DFT results

Within r²SCAN+rVV10, LaSbOTe2 [P4/nmm, #129] is found to have a bandgap calculated with spin–orbit coupling (SOC) of 0.00 eV.
Substitutional Hg on the Tl site in MgTl2CoF6 [Fm-3m, #225] (1 in 6) was studied in PBEsol, where its cell parameter a equals 8.165 angstrom, its average distance from the impurity site to the 12 nearest atoms equals 2.923 angstrom and its change in cell volume per atom equals -0.445 %.
Within HSE06, AgInGa4S4Se4 [P-42m, #111] (+0.75% shear strain between [110] and [001]) is found to have a lowest zone-centre optic mode frequency (negative when imaginary) of 41.02 1/cm.
Co4SnSe8 [F-43m] (at 600 K) was studied in r2SCAN, where its frequency below which phonons contribute 50% of κL equals 45 1/cm and its frequency below which phonons contribute 90% of κL equals 79 1/cm.
S(41-50) surface [R-3, #148] was studied in r²SCAN+D4, where its E_surf equals 0.17 J m⁻².
Au3Cu [Pm-3m] (-1% biaxial strain in the (110) plane) was studied in EAM (force field), where its strain energy equals 1.828 meV per atom and its direction-averaged in-plane stress σip (positive for tension) equals -1.867 GPa.
Within r²SCAN+rVV10, Hf0.85Si0.15O0.8N0.8 glass (remark: a learned potential made the glass) is found to have a cv (harmonic, 100 K) of 0.112 J/g·K, a cv (harmonic, 150 K) of 0.163 J/g·K, a cv (harmonic, 200 K) of 0.204 J/g·K, a cv (harmonic, 250 K) of 0.237 J/g·K, a cv (harmonic, 300 K) of 0.262 J/g·K and a cv (harmonic, 400 K) of 0.295 J/g·K.
Within PBEsol, Ba4In4AsP3 [Pm, #6] is found to have a formation energy of -0.79 eV/atom.
BeCdZnTe3 [P3m1] was studied in GLLB-SC, where its hole effective mass mh* harmonically averaged over directions equals 0.292 m_0.
Within r2SCAN, La3AuGe2 [Pnma, #62] is found to have an atomic volume of 28.0 Å³/atom.
chalcopyrite ZnSnN2 (+1% uniaxial strain along [001]) was studied in r2SCAN, where its cell parameter a equals 4.732 angstrom, its c lattice constant equals 9.680 angstrom, its theoretical density equals 6.499 g cm⁻³, its average nearest-neighbor distance ⟨dNN⟩ equals 2.061 angstrom, its min. Zn–1NN distance equals 2.056 angstrom and its largest Zn–ligand distance in the first coordination shell equals 2.056 angstrom.
Within r²SCAN+rVV10, K2NaAsI6 [R3] is found to have a potassium 3p occupation number per atom of 6.0, an occupied K 3p band center relative to the valence band maximum of -12.86 eV, an arsenic 4s occupation number per atom of 2.0, an occupied As 4s band center relative to the valence band maximum of -9.83 eV, an arsenic 4p occupation number per atom of 2.6 and an iodine 5p occupation number per atom of 5.4.
CaAlSiN3 [P21, #4] was studied in r2SCAN, where its second-order elastic constant C46 equals -8.7 GPa.
Sr2PdSi2 [C2/m, #12] was studied in r2SCAN, where its palladium 4d occupation number per atom equals 9.5, its EF-referenced center of mass of the occupied Pd 4d partial DOS equals -3.22 eV, its silicon 3p occupation number per atom equals 3.5 and its EF-referenced center of mass of the occupied Si 3p partial DOS equals -2.18 eV.
BaRuO4 [P21/c, #14] was studied in r2SCAN, where its theoretical density equals 4.85 g cm⁻³, its energy relative to competing phases equals 2 meV per atom and its cohesive energy Ec equals 5.09 eV/atom.
Within r²SCAN+rVV10, Ba4SnSiS8 [Pmc21] is found to have a formation energy of -1.79 eV/atom.
Mg2AsN3 [Cmc21, #36] was studied in r2SCAN, where its powder d_eff equals 1.98 pm/V, its largest nonlinear optical coefficient d with fundamental and second harmonic polarised in the same direction equals 2.57 pm/V and its Miller's delta equals 0.050 pm/V.
Within r2SCAN, LaCu8Al4 [I4/mmm, #139] (remark: metallic, and in good metals electrons carry most of the heat) is found to have a bulk modulus divided by modulus of rigidity of 2.84, a longitudinal sound velocity of 4.98 km/s, a shear-wave speed cs of 2.44 km/s, a mean sound speed of 2.74 km/s, a θD of 334 K and a κph,min of 0.92 W/mK.
interstitial Ni at the SiO2/Si(110) interface, abrupt model (1.59×10¹⁴ per cm²) was studied in HSE06 (remark: an idealized interface; this method failed its lab check), where its segregation energy from bulk Si equals -0.11 eV and its electron potential energy step due to the dopant, SiO2 side minus Si side equals -0.02 eV.
Within r2SCAN, Ba2CuF6(1 1 0) surface [Cmce, #64] (F termination above Ba) is found to have an E_surf of 0.61 J m⁻².
Sr2Pd3Zn [P63/mmc] was studied in r2SCAN, where its size of the Pd NMR quadrupolar coupling CQ equals 176 MHz, its highest nuclear quadrupole resonance frequency of palladium equals 51.5 MHz, its principal component of the electric field gradient at the zinc site equals -5.77 ×10²¹ V/m², its zinc electric field gradient (EFG) asymmetry parameter equals 0.00, its size of the Zn NMR quadrupolar coupling CQ equals 17.0 MHz and its highest nuclear quadrupole resonance frequency of zinc equals 5.11 MHz.
Within r2SCAN, Mg2CdPuO6 [R3, #146] is found to have a magnetic moment on the plutonium atom of 2.10 μ_B.
V2W3 [P-1, #2] was studied in r2SCAN, where its reflectivity (450 nm) equals 55 %, its reflectivity (550 nm) equals 55 %, its reflectivity (633 nm) equals 58 % and its reflectivity (650 nm) equals 58 %.
Within r²SCAN+rVV10, Rb2Eu2BiSb [P4mm] is found to have a convex hull distance ΔE_hull of 31 meV per atom, a cohesive energy Ec of 2.83 eV/atom, a theoretical density of 5.09 g cm⁻³ and an E_form (SOC) of -0.858 eV/atom.
NiSiP [F-43m, #216] was studied in HSE06 (remark: doubtful: it includes the strain energy of another functional's geometry), where its formation energy equals -0.13 eV/atom.
Within r²SCAN+rVV10, Mn substituting for V in B2 VRu [Pm-3m] (1 in 16) is found to have an average DOS within approximately ±0.4 eV of the Fermi level of 0.951 states/eV per atom, a spin polarisation in the vicinity of the Fermi level of 55.92 %, a net μ_spin per cell of 15.2 μ_B and a highest spin moment of any atom of 3.883 μ_B.
Within mTASK, LuClI2 [P21/m, #11] (remark: doubtful) is found to have an electron band mass of 0.98 m_0.
Y4TaN5 [I4, #79] was studied in HSE06, where its calculated band gap Eg equals 0.00 eV.
Within r2SCAN, Fe8Co2Rh [C2/m, #12] is found to have a resistivity × MFP, worst axis of 13.8 ×10⁻¹⁶ Ω m² and a transport spin polarization Pt of 69 %.
NbCrPt2 [P4/mmm, #123] was studied in r2SCAN, where its real part of the relative permittivity at 633 nm equals 11 and its imaginary permittivity ε″ at 633 nm equals 30.
BiTeF [P63mc, #186] was studied in PBEsol, where its lowest zone-centre optic mode frequency (negative when imaginary) equals 10.84 1/cm, its ε∞ (isotropic average) equals 9.825 and its orientationally averaged refractive index in the long-wavelength limit equals 3.135.
BaN [C2/m, #12] was studied in HSE06, where its largest sphere-integrated N moment magnitude equals 0.19 μ_B.